With r2SCAN, we obtain for tetragonal Cr4UC4 (I4/m) a highest magnetic moment on any atom of 1.46 Bohr magnetons, a saturation magnetization of 0.00 T and an abs((N_↑ − N_↓)/(N_↑ + N_↓)) at E_F of 0.0 %.